Sr4CuAu3 in Pmm2, No. 25 was studied in DFT-r2SCAN, where its unit cell volume (Z = 1) equals 233.8 Å³. β-gallium(III) selenide in Cc, No. 9 was studied in DFT-HSE06, where its unit cell volume (Z = 4) equals 509.8 Å³. Within r2SCAN+rVV10, Li4Ca4Sb3As in Pm is found to have a unit cell volume (12 atoms) of 279.4 Å³ and a volume per atom of 23.28 Å³. BaSrTi2O6 in P4/mmm was studied in r2SCANh, where its cell volume equals 122.2 Å³, its number of atoms in the cell equals 10 and its volume per atom equals 12.22 Å³. AgCuGa2Te2Se2 in C2, No. 5 was studied in B3LYP, where its volume of the conventional unit cell equals 446.0 Å³ and its number of atoms in the cell equals 16. AuAg in P4/nmm, No. 129 was studied in DFT-r2SCAN, where its unit-cell volume equals 69.53 Å³ and its number of formula units Z equals 2. BaMgPF in P4/nmm, No. 129 was studied in DFT-r2SCAN, where its unit-cell volume (Z = 2) equals 176.9 Å³. Au4Cu3 in I4/mmm was studied in DFT-PBEsol, where its volume of the unit cell (Z = 2) equals 204.4 Å³. W2RuPt in P4/mmm, No. 123 was studied in DFT (LDA), where its unit cell volume (4 atoms) equals 57.97 Å³. BaAl2O(BO3)2 in Cm, No. 8 was studied in DFT-r2SCAN, where its unit cell volume equals 382.8 Å³ and its number of formula units Z equals 2. Sr3Nb2CS4 in P2/c, No. 13 was studied in DFT-r2SCAN, where its unit cell volume (Z = 8) equals 1825 Å³ and its volume per atom equals 22.81 Å³. Within SevenNet-0 (machine-learned potential), Sc2Ti3N4 in P-3m1, No. 164 is found to have a volume of the conventional unit cell (9 atoms) of 102.7 Å³. Within DFT-PBEsol, V3FeAs2 in P-4m2, No. 115 is found to have a volume of the unit cell of 78.36 Å³, a number of atoms in the cell of 6 and a volume per atom of 13.06 Å³. Within DFT-PBEsol, BaCu2 in Cmmm, No. 65 is found to have a unit cell volume (6 atoms) of 140.5 Å³. WPt3 in Pm-3n, No. 223 was studied in DFT-r2SCAN, where its unit cell volume equals 125.1 Å³ and its number of formula units Z equals 2. Within DFT-HSE06, TaMo3Pt2Co2 in Fmm2, No. 42 is found to have a unit cell volume (32 atoms) of 450.8 Å³ and a volume per atom of 14.09 Å³. Within DFT-r2SCAN, vacancy-ordered double perovskite cesium platinum iodide is found to have a unit-cell volume (36 atoms) of 1548 Å³ and a volume per atom of 43.00 Å³. Within DFT-PBEsol, YAuTe2 in P-3m1, No. 164 is found to have a unit cell volume (4 atoms) of 107.2 Å³ and a volume per atom of 26.81 Å³. Within DFT-PBEsol, Sc3GaC in Pm-3m is found to have a unit cell volume of 87.20 Å³, a number of formula units Z of 1 and a volume per atom of 17.44 Å³. Within DFT-PBEsol, γ′-trinickel aluminide in Pm-3m, No. 221 is found to have a cell volume of 43.58 Å³ and a number of atoms in the cell of 4. Within r2SCAN+D3(BJ)-ATM, Ti3W5 in Im-3m, No. 229 is found to have a unit cell volume (Z = 2) of 250.8 Å³. Li3Mg2ZnAs3 in P3m1, No. 156 was studied in DFT-r2SCAN, where its unit cell volume equals 168.2 Å³, its number of atoms in the cell equals 9 and its volume per atom equals 18.69 Å³. SnSi3Ge4 in R3m was studied in DFT-PBEsol, where its unit cell volume (hexagonal axes) equals 550.8 Å³, its number of atoms in the cell equals 24 and its volume per atom equals 22.95 Å³. Within r2SCAN+rVV10, MgCuSn in P-6m2, No. 187 is found to have a unit cell volume (Z = 3) of 169.4 Å³. SrCa2BiN3 in C2/m, No. 12 was studied in DFT-r2SCAN, where its conventional cell volume (28 atoms) equals 611.0 Å³. Heusler ZrCu2Al in Fm-3m was studied in DFT-PBEsol, where its unit cell volume (16 atoms) equals 237.3 Å³. Cs2NaSmCl6 in Fm-3m was studied in r2SCAN+rVV10, where its unit cell volume (40 atoms) equals 1239 Å³. Ag2ZnGeS2Te2 in Fmm2, No. 42 was studied in DFT-HSE06, where its unit cell volume equals 835.0 Å³ and its number of atoms in the cell equals 32. Ni4CuAgIn6 in P2/m was studied in DFT-r2SCAN, where its conventional cell volume (Z = 1) equals 217.7 Å³. RuV2O7 in C2/c, No. 15 was studied in r2SCAN+rVV10, where its unit cell volume equals 403.2 Å³, its number of formula units Z equals 4 and its volume per atom equals 10.08 Å³. SrInGaSnO6 in R3, No. 146 was studied in r2SCAN+D3(BJ)-ATM, where its conventional cell volume (hexagonal axes) equals 375.3 Å³ and its number of atoms in the cell equals 30. Within DFT-PBEsol, Ag5Ge2 in R-3m, No. 166 is found to have a unit cell volume (hexagonal axes) of 374.2 Å³ and a number of formula units Z of 3.